Task: estimate the the RPA on parting layers (on PBEsol's orbitals, with r²SCAN+rVV10's spacing and relaxation) result for BaSb2O4 (C2/m).
Answer: exfoliation energy in the random phase approximation 10.5 meV/Å^2